First-principles data

the zirconium niobium nitride ZrNbN₂ in P4/mmm, No. 123 was studied in PBE, where its unit cell volume (Z = 1) equals 45.77 Å³.
Cd5ZnS4Te2 in P3m1 was studied in vdW-DF3-opt1, where its unit cell volume (Z = 1) equals 321.9 Å³ and its volume per atom equals 26.82 Å³.